SevenNet-0 (machine-learned potential) predicts that SnSi2Ge3 (Imm2) has a volume of the conventional unit cell of 288.9 Å³, a number of atoms in the cell of 12 and a volume per atom of 24.08 Å³.
r2SCAN meta-GGA gives Nb6RhPd (Pm-3) a volume of the conventional unit cell (Z = 1) of 137.4 Å³.
DFT (PBEsol) predicts that SnHg2STe2 (P-3m1) has a volume of the conventional unit cell of 154.4 Å³ and a number of formula units Z of 1.
TM gives GeAl2ZrO6 (P-3m1) a volume of the conventional unit cell of 112.8 Å³, a number of atoms in the cell of 10 and a volume per atom of 11.28 Å³.
r2SCAN+rVV10 predicts that Pr10C4Br15 (P-1) has a volume of the conventional unit cell (Z = 1) of 857.2 Å³.
r2SCAN meta-GGA gives Sr2Pd3ZnSn4 (P-4m2) a volume of the conventional unit cell of 233.7 Å³ and a number of formula units Z of 1.
r2SCAN+rVV10 predicts that BaIn2Te2Se2 (Pnma) has a volume of the conventional unit cell of 837.8 Å³ and a number of formula units Z of 4.
r2SCAN meta-GGA predicts that ZnGa2SnP4 (I-42m) has a volume of the conventional unit cell (16 atoms) of 342.4 Å³.
r2SCAN+rVV10 gives Nb6I13F (Aea2) a volume of the conventional unit cell (Z = 4) of 2765 Å³.
DFT (PBEsol) gives TiIrO4 (I41md) a volume of the conventional unit cell of 252.2 Å³ and a number of formula units Z of 4.
r2SCAN meta-GGA gives MnNi15As4 (P4/mmm) a volume of the conventional unit cell of 225.4 Å³ and a number of atoms in the cell of 20.
DFT (PBE) predicts that ordered InAs0.75P0.25 (P-43m) has a volume of the conventional unit cell (8 atoms) of 230.7 Å³.